Calculated properties

MgCuSi2As4 (I-4) was studied in r²SCAN, where its 11 component of the elastic stiffness tensor in Voigt notation equals 93.9 GPa, its 12 component of the elastic stiffness tensor in Voigt notation equals 66.4 GPa, its 13 component of the elastic stiffness tensor in Voigt notation equals 61.3 GPa, its 33 component of the elastic stiffness tensor in Voigt notation equals 81.7 GPa, its 44 component of the elastic stiffness tensor in Voigt notation equals 26.9 GPa and its 66 component of the elastic stiffness tensor in Voigt notation equals 41.0 GPa.